formula & symmetry & functional & result & experiment \\
\hline
Cl$_{2}$Cr & Pnnm & r2SCAN+U & largest atomic magnetic moment 3.44 Bohr magnetons; net magnetization 0.00 T; E(lowest non-FM order) − E(FM) -2.6 meV per magnetic atom & ordered moment 3.86 μB (distorted rutile, for Cr) \\
La3Mn2As2F7 & C2/m & r2SCAN+U & largest atomic magnetic moment 4.34 Bohr magnetons; net magnetization 0.00 T; E(lowest non-FM order) − E(FM) -215 meV per magnetic atom & - \\
As$_{2}$GeNiO$_{6}$ & R3 & r2SCAN+rVV10 & largest atomic magnetic moment 1.62 Bohr magnetons; net magnetization 0.00 T; E(lowest non-FM order) − E(FM) -6 meV per magnetic atom & - \\
full-Heusler Co$_{2}$SnV & - & r2SCAN & largest atomic magnetic moment 1.20 Bohr magnetons; net magnetization 0.66 T; absolute value of the spin polarization at E$_{F}$ 100 %; E(lowest non-FM order) − E(FM) 82 meV per magnetic atom & saturation moment per atom 0.302 μB (L2_1 Heusler) \\